formula; space group; system; method; remark; result
Nb11W; Immm, No. 71; -; DFT-r2SCAN; -; bulk modulus 183 GPa
Rb4Ce3BiS8; R-3m, No. 166; -; r2SCAN+rVV10; -; "energy above hull 0.0 meV/atom; cohesive energy 4.55 eV/atom; density 4.35 g/cm³; formation energy with spin-orbit coupling -1.807 eV/atom"
PdAlF6; P-1, No. 2; -; DFT-r2SCAN; -; "mean Bader charge (Pd) 1.71 e; mean Bader charge (Al) 2.64 e; mean Bader charge (F) -0.73 e"
ordered Cd0.5Zn0.5Te; Cm, No. 8; antisite Te on the Zn sublattice, Wyckoff position 2a (0.49, 0, 0.49); DD-RSH-CAM; -; "transition level above valence band (-1/-2) 1.69 eV; transition level below conduction band (-1/-2) 0.57 eV"
Li2PbNpSe4; P2/m; -; DFT-r2SCAN; -; "energy above hull 26 meV/atom; cohesive energy 3.87 eV/atom; density 6.49 g/cm³; formation energy with spin-orbit coupling -1.279 eV/atom"
La6AtO12; R-3, No. 148; -; DFT-r2SCAN; -; "energy above hull 0.0 meV/atom; density 6.47 g/cm³; formation energy with spin-orbit coupling -3.035 eV/atom"
La2Ag2O2TeS; P4mm, No. 99; -; DFT-r2SCAN; -; "energy above hull 39 meV/atom; cohesive energy 5.23 eV/atom; density 6.91 g/cm³; formation energy with spin-orbit coupling -2.160 eV/atom"
Dy5AsSe5; C2/m, No. 12; -; anisotropic Eliashberg theory in r2SCAN; -; superconducting temperature by anisotropic Eliashberg theory in r2SCAN 0.0 K
Np2VCl8; C2/m; -; r2SCAN+U+rVV10 shifted to the HSE06 gap; -; "onset of direct absorption at 1 per μm 3.22 eV; computed onset above band gap 0.22 eV; direct absorption at 589 nm 0.00 per μm; efficiency of an ideal solar cell 0.5 μm thick by direct absorption 2.4 %"
I4/mmm Sr2TiO4(001) on Fm-3m Na2S(111); -; -; r2SCAN+rVV10; -; "work of separation 0.70 J/m²; shortest distance across 2.24 Å; interface dipole 0.19 eV"
C6H4Cl2N2NiO; P2/c, No. 13; at T = 300 K; r2SCAN+rVV10; -; "frequency below which heat is carried in 100 nm grains (50%) 69 cm-1; frequency below which heat is carried in 100 nm grains (90%) 182 cm-1"
Ag3BiCd2O6(110) surface; C2/m, No. 12; terminated by Ag over O; DFT-r2SCAN; -; work function 4.6 eV
CaRuO4; Pbcn; -; DFT-HSE06; -; "free path beyond which half of the heat is carried at 300 K by the Boltzmann equation in HSE06 10.7 nm; share of the heat-carrying phonons' scattering that is by four-phonon collisions at 300 K by the Boltzmann equation in HSE06 9.5 %"
Sr3MnNb2O9; P-3m1, No. 164; -; r2SCAN+U; -; distance to the next valence band of its spin 0.01 eV
K4CrPu3S8; R-3m, No. 166; -; r2SCAN+rVV10; -; "energy above hull 45 meV/atom; cohesive energy 4.45 eV/atom; density 4.93 g/cm³; formation energy with spin-orbit coupling -1.731 eV/atom"
UAsSe4; P2/m; -; r2SCAN+rVV10; -; "hole density of states mass 2.4 m_e; effective density of valence states at 300 K 9.1e+19 per cm³; distance to the next valence band of its spin 0.07 eV"
LaPd3(110) [Pm-3m]/TiO2(101) [I4_1/amd] Schottky contact; -; -; r2SCAN+rVV10 with HSE06 band edges; this method failed a lab check: a barrier's change between two metals on one substrate; "electron barrier 0.152 eV; hole barrier 3.44 eV"
B2 SmZn(110) surface; -; terminated by SmZn over SmZn; DFT-r2SCAN; -; surface energy 1.0 J/m²
Sr3Al2Si2; Immm; -; DFT-r2SCAN; -; "field gradient Vzz (Al) -1.15 ×10²¹ V/m²; field gradient's asymmetry (Al) 0.98; quadrupole coupling size (Al) 4.08 MHz; highest NQR line (Al) 1.08 MHz; field gradient Vzz (Si) -0.35 ×10²¹ V/m²; field gradient's asymmetry (Si) 0.38"
Ti4AsN2; Cmcm, No. 63; -; DFT-r2SCAN; -; "electrons per atom (filled shells, Ti 3d) 2.8; band centre from the Fermi level (filled shells, Ti 3d) -2.68 eV; electrons per atom (filled shells, As 4s) 1.5; band centre from the Fermi level (filled shells, As 4s) -12.55 eV; electrons per atom (filled shells, As 4p) 3.8; band centre from the Fermi level (filled shells, As 4p) -4.57 eV"
LiHo3Ge2O8F2; C2/c, No. 15; -; DFT-r2SCAN; -; "elastic constant (C44) 66.0 GPa; elastic constant (C55) 75.4 GPa; elastic constant (C66) 68.2 GPa; elastic constant (C15) -7.1 GPa; elastic constant (C25) -18.9 GPa; elastic constant (C35) -7.3 GPa"
Sc3HfRh4; R-3m; -; DFT-r2SCAN; -; "nearest neighbours (Hf–Rh) 2.76 Å; nearest neighbours (Sc–Rh) 2.77 Å"
Ta4Mo3Mn; P4/mmm, No. 123; -; DFT-r2SCAN; -; "permittivity at 633 nm (ε1) 0.13; permittivity at 633 nm (ε2) 20"
Sr2AgCuO4; P4/mmm, No. 123; electrons as charge carriers; r2SCAN + spin-orbit coupling; The undoped crystal's own electrons and holes change the coefficient by 10 μV/K or more up to 10²¹ per cm³ at 300 K, up to 10²¹ at 600 K and up to 10²¹ at 900 K, and the second set's often at heavier doping and lower temperature too. Those values, of which some even have their sign reversed, hang on the overlap, and on giving electrons and holes the same relaxation time. r2SCAN can close a real gap. HSE06 gives these bands no gap; "Seebeck coefficient at 300 K (doping 1e+18 per cm³) 7 μV/K; Seebeck coefficient at 300 K (doping 1e+19 per cm³) 7 μV/K; Seebeck coefficient at 300 K (doping 1e+20 per cm³) 7 μV/K; Seebeck coefficient at 300 K (doping 1e+21 per cm³) 9 μV/K"
Ti2Ag(101) surface; I4/mmm, No. 139; terminated by a half-occupied layer of Ag over Ti; DFT-r2SCAN; -; tensile surface stress averaged over directions 2.0 N/m
NiCoFeF6; P4_2nm, No. 102; -; r2SCAN+U; -; "energy above hull 3 meV/atom; density 4.54 g/cm³"
Pb2MgSnS4; P2/m, No. 10; -; DFT-PBEsol; -; energy of formation -0.7 eV per atom
caesium tetrafluoroaluminate; I4/mcm, No. 140; -; DFT-r2SCAN; -; energy of formation -3.6 eV per atom
Y6As5; C2/m, No. 12; -; DFT-r2SCAN; -; phonon-limited resistivity at 300 K along the best direction in r2SCAN, with any correction for spin-orbit coupling 25.02 μΩ cm
K2Tl3GaBr6; C2/m, No. 12; -; r2SCAN+rVV10; -; distance to the next valence band 0.72 eV
Ba3BiI3; Pm-3m, No. 221; -; r2SCAN shifted to the HSE06 gap + spin-orbit coupling; -; "refractive index at long wavelengths 2.43; electronic permittivity 5.90; refractive index at 589 nm 2.27; onset of direct absorption at 1 per μm 0.87 eV; computed onset above band gap 0.01 eV; onset of direct absorption at 10 per μm 1.97 eV"
RbAgCuF6; C2, No. 5; -; DFT-r2SCAN; -; electron mass (along a) 3.1 m_e